r2SCAN+rVV10 run on GeO (germanium monoxide) (Pmn21, #31), T = 600 K finished: a-axis phonon thermal conductivity κph = 11 W/m·K, b-axis lattice thermal conductivity = 1.5 W/m·K, lattice thermal conductivity along the c axis = 5.1 W/m·K